DFT results

According to DFT (r2SCAN), Hf$_4$Mn (space group I4/m) has a mean Bader basin volume (Hf) of 19.6 Å³ and a mean Bader basin volume (Mn) of 19.7 Å³. At the DFT (r2SCAN) level, La$_3$PdIn$_{11}$ (space group P4/mmm) shows a mean Bader basin volume (La) of 23.6 Å³, a mean Bader basin volume (Pd) of 21.9 Å³ and a mean Bader basin volume (In) of 27.0 Å³. According to r²SCAN+rVV10, La2AsS (space group R-3m) has a mean Bader basin volume (La) of 22.8 Å³, a mean Bader basin volume (As) of 34.1 Å³ and a mean Bader basin volume (S) of 29.6 Å³. At the DFT (r2SCAN) level, Ag2MgGeS4 (space group Pmn21) shows a mean Bader basin volume (Ag) of 22.2 Å³, a mean Bader basin volume (Mg) of 6.5 Å³, a mean Bader basin volume (Ge) of 13.0 Å³ and a mean Bader basin volume (S) of 28.7 Å³. At the DFT (r2SCAN) level, Zr$_3$Fe$_5$P$_4$ (space group Pm) shows a mean Bader basin volume (Zr) of 12.9 Å³, a mean Bader basin volume (Fe) of 11.6 Å³ and a mean Bader basin volume (P) of 16.9 Å³. At the DFT (r2SCAN) level, Dy$_5$Au$_2$Bi (space group I4/mcm) shows a mean Bader basin volume (Dy) of 20.5 Å³, a mean Bader basin volume (Au) of 33.7 Å³ and a mean Bader basin volume (Bi) of 42.7 Å³. At the DFT (r2SCAN) level, La$_2$Ti$_3$O$_9$ (space group I23) shows a mean Bader basin volume (La) of 19.9 Å³, a mean Bader basin volume (Ti) of 6.8 Å³ and a mean Bader basin volume (O) of 13.4 Å³. According to DFT (r2SCAN), Hf$_3$Ru$_2$Cu (space group P4/mmm) has a mean Bader basin volume (Hf) of 13.6 Å³, a mean Bader basin volume (Ru) of 21.2 Å³ and a mean Bader basin volume (Cu) of 17.9 Å³.